Compound; Symmetry; Functional; Remark; Result
TaRu2Co; P4/mmm; MACE-MPA-0 (machine-learned potential); -; "unit-cell volume 56.07 Å³; number of atoms in the cell 4"
tungsten monocarbide; P2_13; r²SCAN; -; "unit-cell volume 84.84 Å³; number of formula units Z 4; volume per atom 10.60 Å³"
Ge4SiC3; P3m1; GGA-PBE; -; "unit-cell volume 126.5 Å³; number of atoms in the cell 8"
CsKLiAlH6; F-43m; r²SCAN; -; "unit-cell volume 541.5 Å³; number of formula units Z 4"
HoRu2Si2; I4/mmm; r²SCAN; -; unit-cell volume (10 atoms) 163.7 Å³
SnSi2CGe2; P3m1; GGA-PBEsol; doubtful: it relaxed to a cell whose proportions differ from the given one's by over 8%; "unit-cell volume 116.1 Å³; number of formula units Z 1"
In4Se3S; P3m1; MACE-MPA-0+D3(BJ) (machine-learned potential); -; "unit-cell volume 236.6 Å³; number of atoms in the cell 8"
MgSnO2; P4mm; PET-MAD-S 1.6+D3(BJ) (machine-learned potential); doubtful: it relaxed to a cell whose proportions differ from the given one's by over 8%; unit-cell volume (Z = 1) 71.65 Å³
α-Cd3P2; P42/nmc; r2SCAN+rVV10; -; "unit-cell volume (40 atoms) 938.8 Å³; volume per atom 23.47 Å³"
yttrium dicarbide; P6/mmm; PET-OMat-S (machine-learned potential); -; unit-cell volume (3 atoms) 30.38 Å³
ordered Mg0.2Zn0.8O; I4/mmm; r²SCAN; -; "unit-cell volume 192.8 Å³; number of atoms in the cell 20; volume per atom 9.640 Å³"
Ba2CaPbTi4O12; I4mm; SevenNet-0 (machine-learned potential); -; unit-cell volume (40 atoms) 527.0 Å³
SnCl2F; I4/mmm; GGA-PBEsol; -; unit-cell volume (Z = 4) 465.0 Å³
Pt; Fm-3m; r²SCAN; -; unit-cell volume (4 atoms) 61.16 Å³
TiMoCu2; Pmmm; vdW-DF2; -; "unit-cell volume 59.87 Å³; number of formula units Z 1"
NH2F7; Cmm2; r2SCAN+rVV10; -; "unit-cell volume (20 atoms) 215.0 Å³; volume per atom 10.75 Å³"